Calculated properties

We ran r²SCAN with HSE06 band edges on S on O's site in β-Zn2P2O7 [C2/m] (site 8j at 0.22 0.15 0.22) and found that its zero-phonon line (ZPL) for electron capture at q = +2 is 4.43 eV, its relaxation energy for electron capture in charge state +2 is 3.02 eV, its mean energy of the phonons coupled to electron capture by a center of charge +2 is 67 meV, its Huang–Rhys factor (lower bound) for electron capture in the +2 charge state is 45.3, its classical electron capture barrier for charge state +2 is 0.16 eV and its photoluminescence peak energy for radiative recombination of a conduction-band electron with the defect in charge state +2 is 1.41 eV.
We ran r²SCAN+rVV10 on NpLi2SbTe4 [P2/m] and found that its electron effective mass m* is 0.31 m_0.